compound, space group, theory, result
CaCdSn, P-62m, MACE-MPA-0 (machine-learned potential), cell volume (Z = 3) 239.8 Å³; volume per atom 26.64 Å³
YBeZrN₃, Cmcm, DFT-r2SCAN, cell volume (24 atoms) 280.1 Å³
FeAs, F-43m, PET-OMat-S (machine-learned potential), cell volume 145.3 Å³; number of atoms in the cell 8
CdHg₃MgSe₅, Imm2, DFT-PBEsol, cell volume 565.2 Å³; number of formula units Z 2; volume per atom 28.26 Å³
ScYAl₂N₄, Pm, DFT-PBE, cell volume (Z = 1) 107.9 Å³
Sr2LaScO5, P-421m, DFT-r2SCAN, cell volume (36 atoms) 553.3 Å³; volume per atom 15.37 Å³
Ti₂Co, I4/mcm, DFT-PBEsol, cell volume 172.1 Å³; number of formula units Z 4
Hf₂CB, I4₁/amd, SevenNet-l3i5 (machine-learned potential), cell volume (Z = 4) 211.7 Å³; volume per atom 13.23 Å³
HfRu₂In, P4/mmm, DFT-r2SCAN, cell volume (4 atoms) 65.89 Å³
ordered ScTa₀.₅Nb₀.₅O₄, P2, DFT-PBEsol, cell volume 138.8 Å³; number of atoms in the cell 12
PtP₃, Im-3, DFT-r2SCAN, cell volume (Z = 8) 540.2 Å³; volume per atom 16.88 Å³
MnPd₂Te₃, P2₁/m, r²SCAN+rVV10, cell volume (12 atoms) 282.1 Å³
LaSc3Se6, P21/m, r²SCAN+rVV10, cell volume (Z = 2) 479.0 Å³
Sr2In3Sn, Cm, DFT-PBEsol, cell volume (12 atoms) 349.9 Å³
RbNaTlBi, R3m, DFT-PBEsol, cell volume (hexagonal axes) 453.4 Å³; number of formula units Z 3; volume per atom 37.78 Å³
MgGeO₂, Cmc2₁, rev-vdW-DF2, cell volume (16 atoms) 192.7 Å³; volume per atom 12.04 Å³